First-principles data

Li(NH3)B3H8 (Cc) was studied in r²SCAN+rVV10 and r²SCAN, where its Fröhlich polaron constant α of conduction electrons equals 3.33, its polaronic binding energy of a conduction electron equals 122 meV, its electron-polaron mass m_pol equals 2.1 m0 and its average energy of the polar longitudinal-optic modes equals 35 meV.
AlNbBr8 (Cmcm) was studied in r²SCAN+rVV10, where its effective mass of electrons equals 5.30 m0.
CsScP2SeS6 (C2) was studied in r²SCAN+rVV10, where its VB1–VB2 splitting equals 0.28 eV.
Within r²SCAN+U shifted to the HSE06 gap, Ra2YCu2CoO7 (Pmmm) is found to have a zero-frequency electronic refractive index of 2.47, a high-frequency dielectric constant ε∞ of 6.08, a refractive index at 589 nm of 3.04, a birefringence Δn at long wavelengths of 0.424, a Δn(589 nm) of 0.939 and a direct optical absorption onset E_onset at 1 μm⁻¹ of 2.27 eV.
HfSi2/4H-SiC(0001) was studied in r²SCAN with HSE06 band edges (remark: this method failed its lab check), where its Ec − EF at the interface equals 1.33 eV and its EF − Ev at the interface equals 1.80 eV.
Within r2SCAN, HfVSi (P4/nmm) is found to have a F_vib including zero-point energy at 50 K of 45 meV atom⁻¹, a F_vib including zero-point energy at 100 K of 43 meV atom⁻¹, a F_vib including zero-point energy at 200 K of 31 meV atom⁻¹, a F_vib including zero-point energy at 298 K of 9 meV atom⁻¹, a F_vib including zero-point energy at 600 K of -99 meV atom⁻¹ and a F_vib including zero-point energy at 1000 K of -299 meV atom⁻¹.
Within r2SCAN, Ti3VZn4 (Pmmm) is found to have a magnetic moment of 0.00 Bohr magnetons per atom.
Within r²SCAN+rVV10, Rb4OICl (Cmcm) is found to have an electron effective mass for density of states calculations of 0.41 m0, an electron effective density of states (Nc) at 300 K of 6.6e+18 cm^-3, an energy offset of the second conduction band from the first of 1.37 eV, a mh* of 1.5 m0, a mdh* of 5.7 m0 and an effective density of states in the valence band at 300 K of 3.4e+20 cm^-3.
Within r2SCAN, LaRuIrSi2 (I-4m2) is found to have an E_f of -1.06 eV per atom.
Within revPBE+D3, Ni2P (P-62m) is found to have a magnetic moment of 0.00 Bohr magnetons per atom.
Holes in Cs2UO2Cl4 (C2/m) was studied in r²SCAN + SOC (remark: The holes are so heavy that they may hop rather than move in bands, which the calculation assumes), where its 600 K Seebeck coefficient when doped to 1e+18 carriers per cubic centimeter equals 804 uV/K, its 600 K Seebeck coefficient when doped to 1e+19 carriers per cubic centimeter equals 606 uV/K, its 600 K Seebeck coefficient when doped to 1e+20 carriers per cubic centimeter equals 407 uV/K and its 600 K Seebeck coefficient when doped to 1e+21 carriers per cubic centimeter equals 206 uV/K.
Hf3Zr4Co2 (C2/m) was studied in r2SCAN, where its electron occupation of the 5d subshell per hafnium atom equals 3.1, its Hf 5d-band center vs. EF (occupied states) equals -1.90 eV, its electron occupation of the 4d subshell per zirconium atom equals 3.1, its Zr 4d-band center vs. EF (occupied states) equals -1.49 eV, its electron occupation of the 3d subshell per cobalt atom equals 7.9 and its Co 3d-band center vs. EF (occupied states) equals -2.15 eV.
Within r²SCAN+rVV10, RbZnIF2 (Cmcm) is found to have an electron effective mass along b of 0.39 m0, an electron m* (∥ c) of 0.47 m0 and an effective electron mass in the a direction of 0.63 m0.
Ni15Cu4Ge (P4/mmm) was studied in r2SCAN, where its atomic volume equals 10.8 A^3/atom.
119Sn Mössbauer spectroscopy of La2Co2Sn (Cmmm) was studied in r2SCAN, where its isomer shift at Sn nuclei (CaSnO3 or SnO2 standard) equals 1.98 mm/s, its electric quadrupole splitting at the tin nucleus equals -0.87 mm/s, its Vzz(Sn) equals 10.3 ×10²¹ V/m² and its quadrupole asymmetry parameter for tin equals 0.35.
Within HSE06, C22H24CuN6O10 (P-1) is found to have a calculated direct gap Eg^dir of 4.12 eV.
Li substituting for Hg in HgZnS2 (Pmn2_1) was studied in r²SCAN with HSE06 band edges, where its (0/-1) defect level above the top of the valence band equals 0.03 eV and its (0/-1) defect level below the bottom of the conduction band equals 1.46 eV.
Within r²SCAN with HSE06 band edges, Li/SiGe(110) is found to have an Ec − EF at the interface of 0.42 eV and an EF − Ev at the interface of 0.62 eV.
F on O's site in NdBi2O4Br (P4/mmm) (in the growth that favours it most) was studied in r²SCAN with HSE06 band edges, where its defect formation energy at the valence band maximum (q = +1) equals -1.81 eV and its defect formation energy at the valence band maximum (q = 0) equals 0.33 eV.
NaCl-type LaBi(100) grown on cubic GeTe(100) was studied in r²SCAN+rVV10 (remark: this method failed a lab check: work of separation), where its ideal work of separation equals 0.71 J m⁻².
Within r2SCAN, YMg4Ag (P-62m) is found to have a first-neighbor distance r(Mg–Ag) of 2.68 Å and a first-neighbor distance r(Y–Ag) of 3.09 Å.
Within TM, Mn2Ga2Ge (P-3m1) (remark: doubtful: the cell isn't fully relaxed) is found to have an atomic volume of 14.5 A^3/atom.
Within r2SCAN, Pd5InP (P4/mmm) is found to have a pressure dependence ∂νi/∂P of the highest-frequency vibration of 4.0 cm-1/GPa, a Grüneisen parameter γi of the highest-wavenumber mode of 2.10, a lowest mode Grüneisen parameter γi, excluding modes below 50 cm-1 of 2.1 and a bulk modulus of elasticity of 171 GPa.
The (010) face of Sc3Rh (Pnma) (film thickness 8.4 Å) was studied in HSE12s, where its work function Φ equals 3.02 eV.
Within HSE06, TeSeO4 (Pmmn) is found to have a calculated band gap of 3.85 eV.
In the lab, W (phase not stated) shows an activation energy of diffusion of 322 kJ/mol, or 3.34 eV (for Si, 1773 to 2273 K, evaporation from silicided ribbons). Vacancy-assisted diffusion of substitutional Si on W sites in W (Im-3m) (bcc) was studied in r2SCAN, where its 3D migration energy barrier Em equals 2.05 eV, its energy at the top of the highest solute-atom jump equals 0.37 eV, its activation energy of the diffusion coefficient equals 5.32 eV, its energy required to form a vacancy equals 3.67 eV and its solute-vacancy binding energy (positive = attractive) equals 0.40 eV.
Ba10SrCa6 (C2/m) was studied in r2SCAN, where its Vzz(Sr) equals -3.05 ×10²¹ V/m², its quadrupole asymmetry parameter for strontium equals 0.97, its abs(CQ) for Sr equals 22.5 MHz and its position of the highest-frequency peak in the strontium NQR spectrum equals 3.44 MHz.
Within r2SCAN, the (010) face of SbO2 (Pnna) (terminated by a half-occupied layer of Sb, with O beneath) is found to have a γ_surf of 0.49 J m⁻².
Within r2SCAN, ZrFeIr (Imma) is found to have a largest local spin moment inside an integration sphere of 2.79 μB and an energy of the most stable non-altermagnetic spin configuration with respect to the most stable altermagnetic one of -142 meV per magnetic atom.
Ni3S4 (C2/m) was studied in r2SCAN, where its first-neighbor distance r(Ni–S) equals 2.27 Å.
CaPtAl (Pnma) was studied in r2SCAN, where its R at λ = 450 nm equals 49 %, its R at λ = 550 nm equals 51 %, its R at λ = 633 nm equals 59 % and its R at λ = 650 nm equals 60 %.
Within r²SCAN with HSE06 band edges, Al substituting for Si in La2SiO4Se (Pbcm) (optimal growth conditions for forming the defect) is found to have a defect formation energy at the valence band maximum (q = +1) of -0.05 eV and a defect formation energy at the valence band maximum (q = -1) of 0.82 eV.